Computed values

At the PBEsol+DMFT at 600 K, paramagnetic level, Rh3V2O10 (space group P21/c, No. 14) shows a DFT+DMFT mass enhancement factor of 1.19, a DMFT-calculated electronic heat capacity coefficient per f.u. of 43.1 mJ/(mol K²), a largest DMFT instantaneous on-site magnetic moment (z component) of 1.46 μ_B, a maximum persistent local magnetic moment along one axis in the paramagnetic state (DMFT) of 0.20 μ_B and a DMFT spectral gap in the paramagnetic state of 0.0 eV.